[r²SCAN] TaMoRuCo₂Rh₃ [Pm]: volume of the unit cell (Z = 1) = 107.1 Å³
[optB88-vdW] NbSSe [P6₃mc]: conventional cell volume = 129.8 Å³, number of atoms in the cell = 6
[r²SCAN] Na₂InYIBr₅ [P1]: cell volume (Z = 1) = 346.2 Å³
[GGA-PBEsol] Li4AgCl5 [R3m]: unit cell volume (hexagonal axes) = 634.7 Å³, number of atoms in the cell = 30, volume per atom = 21.16 Å³
[HISS] Ru₃RhPt₂ [P3m1]: volume of the conventional unit cell (Z = 1) = 82.74 Å³
[PET-MAD-S 1.6 (machine-learned potential)] PtPd2Li [P4/mmm]: unit-cell volume (4 atoms) = 57.23 Å³
[GGA-PBEsol] LaIrSbO6 [P312]: cell volume V (Z = 1) = 124.4 Å³
[AM05] SrLa2Sn2 [P4/mbm]: volume of the unit cell = 334.9 Å³, number of atoms in the cell = 10
[r²SCAN+rVV10] HfGaS₂ [R3̄m]: volume of the conventional unit cell (hexagonal axes) = 275.0 Å³, number of formula units Z = 3
[PET-OMAD-S+D3(BJ) (machine-learned potential)] C₁₈H₁₀Cl₂O₂S₂ [P1̄]: cell volume V (34 atoms) = 360.0 Å³
[MACE-MPA-0 (machine-learned potential)] sodium monophosphide [P2₁2₁2₁]: unit-cell volume = 341.5 Å³, number of atoms in the cell = 16, volume per atom = 21.34 Å³
[r²SCAN] Sn₃SeTe₂ [Immm]: unit cell volume (12 atoms) = 366.8 Å³, volume per atom = 30.56 Å³
[r²SCAN] hafnium trifluoride [Pnma]: unit cell volume (16 atoms) = 188.0 Å³
[r²SCAN] Zn₃BeSi₂O₈ [C2]: unit-cell volume (28 atoms) = 292.6 Å³
[r²SCAN] WFeP [P2₁/m]: cell volume = 215.1 Å³, number of formula units Z = 6, volume per atom = 11.95 Å³
[r²SCAN+U] lanthanum dititanate [I4/mmm]: volume of the conventional unit cell (22 atoms) = 303.4 Å³, volume per atom = 13.79 Å³
[rev-vdW-DF2] Ta₂WVS₈ [Imm2]: unit cell volume (24 atoms) = 444.4 Å³, volume per atom = 18.52 Å³
[MACE-MPA-0 (machine-learned potential)] MoSi₃C₄ [Fmm2]: conventional cell volume = 361.3 Å³, number of formula units Z = 4
[vdW-DF-cx] Li₂ZnSnS₄ [I4̄]: volume of the conventional unit cell (Z = 2) = 344.6 Å³, volume per atom = 21.54 Å³
[GGA-PBEsol] Pb7Si3 [R3m]: volume of the conventional unit cell (hexagonal axes) = 994.5 Å³, number of atoms in the cell = 30
[BEEF-vdW] 3R-silver indium oxide: unit cell volume (hexagonal axes) = 187.4 Å³, number of atoms in the cell = 12, volume per atom = 15.62 Å³
[r²SCAN] Lu6Ta3C8 [P-31m]: cell volume V = 235.6 Å³, number of formula units Z = 1
[PET-MAD-S 1.6+D3(BJ) (machine-learned potential)] Y₂Ga₂AlInN₆ [P1]: unit cell volume = 326.3 Å³, number of formula units Z = 2
[r²SCAN] La3RuAl [P-1]: conventional cell volume = 288.1 Å³, number of formula units Z = 2